DFT results

- C6H5FN2 (space group P-1): LDA cell volume V (Z = 2) 258.5 Å³
- Co₃BiO₈ (space group P4₁): r²SCAN+U cell volume V 559.2 Å³, number of formula units Z 4
- rubidium dihydrogen orthophosphate (space group P2₁/c): r²SCAN cell volume V 153.8 Å³, number of atoms in the cell 16, volume per atom 9.610 Å³
- CdSnCaO₃ (space group P4mm): rev-vdW-DF2 cell volume V 196.1 Å³, number of atoms in the cell 12